Computed values

Crystal & Space group & System & Theory & Remark & Result \\
\hline
amorphous Fe49Co31B20 & - & - & r²SCAN & a learned potential made the glass & harmonic heat capacity (100 K) 0.231 J/(g K); harmonic heat capacity (150 K) 0.329 J/(g K); harmonic heat capacity (200 K) 0.388 J/(g K); harmonic heat capacity (250 K) 0.425 J/(g K); harmonic heat capacity (300 K) 0.450 J/(g K); harmonic heat capacity (400 K) 0.478 J/(g K) \\
ordered Mg0.5Cd0.5Se & R3m & Al_Mg defect, growth conditions most conducive to defect formation & r2SCAN+rVV10 with HSE06 band edges & - & formation energy with Fermi level at valence band top (charge +1) -1.49 eV; formation energy with Fermi level at valence band top (charge 0) 0.79 eV \\